Calculated properties

| crystal | space group | theory | result |
|---|---|---|---|
| Ag1 K1 S1 Te2 Zr1 | P2$_1$/m | r2SCAN+rVV10 | unit cell volume 331.4 Å³; number of formula units Z 2; volume per atom 27.62 Å³ |
| As5 Cd1 Cu1 Si3 | Fdd2 | r2SCAN+rVV10 | cell volume V 3466 Å³; number of atoms in the cell 160 |
| magnesium scandium oxide (Mg$_2$ScO$_4$) | I4/mmm | GGA-PBEsol | unit cell volume (Z = 2) 170.8 Å³ |
| MnFe3Ni8 | Fmmm | HSE | unit cell volume (48 atoms) 555.8 Å³ |
| Ta2AsP | Imm2 | SevenNet-0 (machine-learned potential) | volume of the unit cell (8 atoms) 135.1 Å³; volume per atom 16.89 Å³ |
| K2YInO4 | P2/m | GGA-PBEsol | conventional cell volume (8 atoms) 120.5 Å³; volume per atom 15.07 Å³ |
| ordered Ge$_{0.5}$Sn$_{2.5}$N$_4$ | Pm | PET-MAD-S 1.6 (machine-learned potential) | unit cell volume 222.8 Å³; number of atoms in the cell 14 |
| manganese chromium phosphide (MnCrP$_2$) | P6$_3$/mmc | AM05 | unit cell volume (Z = 2) 94.54 Å³ |
| B2 TiRu | Pm-3m | CHGNet 0.3.0 (machine-learned potential) | volume of the unit cell 29.37 Å³; number of atoms in the cell 2; volume per atom 14.69 Å³ |
| Cu5Ge | C2/m | BEEF-vdW | volume of the unit cell (Z = 2) 154.4 Å³ |
| Si7Se12S2 | I-42d | HSE | unit cell volume 2669 Å³; number of formula units Z 4 |
| C3 Sc1 Si3 | C2/m | r²SCAN | unit cell volume 338.8 Å³; number of atoms in the cell 28; volume per atom 12.10 Å³ |